Simulation summary

Al<sub>2</sub>Ta<sub>3</sub> (#213) by r²SCAN => states at the Fermi level per eV per atom of its element (Ta 5d) 0.74, states at the Fermi level per eV per atom of its element (Al 3p) 0.19
AgMnOTe (#129) by r²SCAN => field gradient Vzz (Ag) 3.82 ×10²¹ V/m², field gradient's asymmetry (Ag) 0.00, field gradient Vzz (Mn) 4.14 ×10²¹ V/m², field gradient's asymmetry (Mn) 0.00, quadrupole coupling size (Mn) 33.0 MHz, highest NQR line (Mn) 9.90 MHz
At<sub>3</sub>Cr (#148) by r²SCAN+rVV10 => electron density of states mass 5.7 m_e, effective density of conduction states at 300 K 3.4e+20 per cm³, distance to the next conduction band of its spin 0.00 eV, distance to the conduction bottom of the other spin 1.40 eV, hole mass 1.1 m_e, hole density of states mass 1.7 m_e
At<sub>3</sub>InTl<sub>2</sub> (#71) by r²SCAN+rVV10 => energy above hull 29 meV/atom, density 7.35 g/cm³, formation energy with spin-orbit coupling -0.371 eV/atom
Ge<sub>2</sub>MgO<sub>5</sub> (#2), Ge vacancy (VGe), 2i site at (0.31, 0.68, 0.76), under the growth conditions most favorable for the defect by r²SCAN with HSE06 band edges (remark: further charges may be stable) => formation energy with Fermi level in mid gap 5.84 eV
BiCl<sub>6</sub>Na<sub>3</sub> (#5) by r²SCAN+rVV10 => hole mass (at 4° from [101]) 2.5 m_e, hole mass (along b) 6.9 m_e, hole mass (at 6° from [10−1]) 10 m_e
Ti2Ag (I4/mmm), -1.5% uniaxial strain along [001] by GGA-PBEsol => density of states within about 0.2 eV of the Fermi level 0.661 states/eV per atom, mean Fermi velocity 3.383 10⁵ m/s, energy relative to the unstrained cell 0.136 meV/atom, uniaxial stress, positive in tension -0.627 GPa
O<sub>7</sub>Si<sub>2</sub>Sr<sub>2</sub>Zn (#113) by r²SCAN => formation energy -3.0 eV per atom
ISeSrTl (#160) by r²SCAN+rVV10 shifted to the HSE06 gap => refractive index at 589 nm (across c) 2.41, refractive index at 589 nm (along c) 2.46
CuO<sub>6</sub>RuSr<sub>2</sub> (#146) by GGA-PBEsol => calculated band gap 0.0 eV
Sc<sub>5</sub>Te<sub>4</sub> (#87) by r²SCAN+rVV10 => volume 27 Å³ per atom
La3NiAlS7 (P63), at 300 K by r²SCAN => frequency below which heat is carried in 100 nm grains (50%) 44 cm-1, frequency below which heat is carried in 100 nm grains (90%) 111 cm-1
Mg<sub>5</sub>PdY (#63) by r²SCAN => states at the Fermi level 0.38 per eV per atom
MnRb<sub>2</sub>SiTe<sub>4</sub> (#121) by HSE => calculated band gap 1.9 eV
B2 TiPt (Pm-3m) by GAM => reflectance at 589 nm 32.21 %, refractive index at 589 nm 2.352, extinction coefficient at 589 nm 1.626, refractive index at 193 nm 1.525, extinction coefficient at 193 nm 1.956
Si<sub>0.933</sub>Ta<sub>0.067</sub>C (#216), disordered solid solution by r²SCAN => formation energy -0.2 eV per atom
ZnGeF4 (P-1) by r²SCAN+rVV10 => hole mass (at 7° from the normal to the ac plane) 1.6 m_e, hole mass (at 9° from the normal to the bc plane) 3.2 m_e, hole mass (at 8° from c) 9.9 m_e
Sc6MgBi2 (P-62m) by r²SCAN => calculated band gap 0.0 eV
Co<sub>2</sub>Mg<sub>3</sub>Sm<sub>4</sub> (#10) by r²SCAN => field gradient Vzz (Co) 3.56 ×10²¹ V/m², field gradient's asymmetry (Co) 0.58, quadrupole coupling size (Co) 36.2 MHz, highest NQR line (Co) 7.48 MHz
Lu<sub>2</sub>SSi (#166) by r²SCAN => lowest optical phonon at the zone centre (negative if imaginary) 96.03 cm⁻¹
Co<sub>6</sub>TaTi<sub>5</sub> (#71) by r²SCAN => magnetic moment 0.5 μB per atom
Al2Ge2O7 (C2/c) by revTPSS (remark: doubtful: it includes the strain energy of another functional's geometry) => formation energy -2.2 eV per atom
CaCrO4 (I41/amd), La on Ca's site by HSE (remark: further charges may be stable) => transition level above valence band (+1/0) 2.92 eV, transition level below conduction band (+1/0) 0.78 eV
wurtzite CdTe (P63mc), +1% uniaxial strain along [0001] by HSE => lowest optical phonon at the zone centre (negative if imaginary) 31.05 cm⁻¹